| Formula | Symmetry | System | Method | Mean linear thermal expansion coefficient from 300 to 1600 K by molecular dynamics with a universal interatomic potential [ppm/K] |
|---|---|---|---|---|
| Th2Al16Cu12TlNaO48 | Fm-3 | temperature: 1600 | PET-MAD, by classical dynamics | 11.0 |